Computed values

Q: What does rev-vdW-DF2 give for MoVS₄ (P6̄m2, hexagonal)?
A: The conventional cell volume (Z = 1) is 104.6 Å³ and the volume per atom is 17.44 Å³.

Task: estimate the RPBE+D3 result for KLiH₂Se₂ (P4̄m2, tetragonal).
Answer: conventional cell volume 136.9 Å³ and number of atoms in the cell 6

Task: estimate the DFT-PBE result for CsMnGeTe₄ (I222, orthorhombic).
Answer: volume of the conventional unit cell 623.1 Å³ and number of atoms in the cell 14

Q: What does PET-MAD-S 1.6 (machine-learned potential) give for Mo₂AlC MAX phase?
A: The cell volume is 107.3 Å³ and the number of formula units Z is 2.

Q: What does DFT-r2SCAN give for Rb₃NbSeSTe₂ (Cm, monoclinic)?
A: The conventional cell volume is 636.7 Å³ and the number of formula units Z is 2.

Q: What does GFN1-xTB (tight binding) give for Ga₃AlP₄ (P3m1, trigonal)?
A: The unit cell volume is 177.9 Å³ and the number of formula units Z is 1.

Task: estimate the SevenNet-0 (machine-learned potential) result for Hf₂Co (I4/mcm, tetragonal).
Answer: unit cell volume 214.5 Å³, number of formula units Z 4 and volume per atom 17.87 Å³

Q: What does r2SCAN+rVV10 give for NbPd₃Te₃ (Pmma, orthorhombic)?
A: The unit cell volume (Z = 8) is 1244 Å³.

Q: What does PET-OMAD-S (machine-learned potential) give for chalcopyrite LiGaTe₂?
A: The cell volume (Z = 4) is 468.8 Å³.

Task: estimate the MACE-MPA-0 (machine-learned potential) result for Ba2BiTaSe6 (Fm-3m).
Answer: unit cell volume (40 atoms) 1264 Å³ and volume per atom 31.59 Å³

Task: estimate the DFT-PBEsol result for LiPd (P6̄m2, hexagonal).
Answer: volume of the unit cell 26.96 Å³ and number of atoms in the cell 2

Q: What does DFT-PBEsol give for FrCdCl3 (Pm-3m)?
A: The unit cell volume (Z = 1) is 142.9 Å³.

Task: estimate the DFT-r2SCAN result for YMnC₂ (Cmcm, orthorhombic).
Answer: volume of the conventional unit cell (16 atoms) 194.1 Å³

Task: estimate the DFT-r2SCAN result for BaNiN (Pnma, orthorhombic).
Answer: unit cell volume 714.6 Å³ and number of formula units Z 12

Task: estimate the DFT-PBEsol result for KAuGa₂Te₄ (I4̄, tetragonal).
Answer: unit-cell volume (Z = 2) 507.7 Å³

Task: estimate the r2SCAN+D3(BJ)-ATM result for KSrRhH₆ (F4̄3m, cubic).
Answer: cell volume 453.8 Å³ and number of atoms in the cell 36

Task: estimate the rVV10 result for LaPtI (P-3m1).
Answer: unit cell volume (Z = 2) 199.4 Å³ and volume per atom 33.24 Å³

Q: What does DFT-PBEsol give for CaNi₄Sb₂ (I4/mcm, tetragonal)?
A: The conventional cell volume (28 atoms) is 445.9 Å³.

Q: What does DFT-PBEsol give for MnAl (P4/mmm, tetragonal)?
A: The unit-cell volume is 24.73 Å³ and the number of formula units Z is 1.

Task: estimate the DFT-PBEsol result for MgScLuGe₂ (Cmmm, orthorhombic).
Answer: cell volume V 393.0 Å³ and number of atoms in the cell 20

Task: estimate the DFT-PBEsol result for La₄PdPSeS (P2/m, monoclinic).
Answer: unit cell volume 211.3 Å³ and number of formula units Z 1

Q: What does DFT-r2SCAN give for Rh2Se3 (Pbcn)?
A: The volume of the unit cell is 366.6 Å³ and the number of formula units Z is 4.

Q: What does r2SCAN+rVV10 give for BaBiO₂Cl (P4/mmm, tetragonal)?
A: The cell volume is 208.7 Å³ and the number of formula units Z is 2.

Task: estimate the DFT-r2SCAN result for Cu₉S₈ (Fm3̄m, cubic).
Answer: unit-cell volume (Z = 4) 1125 Å³